Compound & Space group & Method & Result \\
\hline
Co3NiTl2F12 & C2/m, No. 12 & r²SCAN+U & net moment per formula unit 3.00 μB \\
Mg3(BO3)2 (magnesium orthoborate) & R-3c, No. 167 & r²SCAN+rVV10 & total magnetic moment 0.00 μB/formula unit \\